{"formula": "GeRuS", "sg": "#31", "xc": "DFT-r2SCAN", "second-order elastic constant C44 [GPa]": 131, "second-order elastic constant C55 [GPa]": 131, "second-order elastic constant C66 [GPa]": 74.0}
{"formula": "InAl2GaN2Sb2", "sg": "Pm", "xc": "DFT-r2SCAN", "lowest optical phonon frequency at Γ (imaginary shown as negative) [1/cm]": 56.02}